Simulation summary

Cs2Hg3Ge2S8 (space group P-1); r2SCAN+rVV10; electron effective mass mn* (density of states): 0.37 m₀; effective DOS Nc (T = 300 K): 5.7e+18 cm^-3; gap to the next-higher conduction band: 0.42 eV; effective mass (holes): 1.8 m₀; hole DOS mass mdh: 2.3 m₀; effective density of states at the valence band edge at 300 K: 8.9e+19 cm^-3
CoPdF₆ (space group R-3); r2SCAN+U; mh* (ab plane): 9.5 m₀; effective mass of holes in the c direction: 3.8 m₀
Nb₃Ir₂Pd (space group P4/mmm); r²SCAN; bare intraband plasma frequency ħω_p: 6.36 eV; smallest principal Drude plasma energy ħω_p: 4.91 eV; lowest plasmon energy ħω_pl: 12.76 eV; solar absorptance of an opaque sample: 36 %; visible light transmittance of a 10 nm film: 15 %; width of the hyperbolic frequency range: 0.00 eV
ScPSe₄ (space group P-1); HSE06 + SOC; undoped thermopower S at 900 K with relaxation time inversely proportional to the DOS: -640 uV/K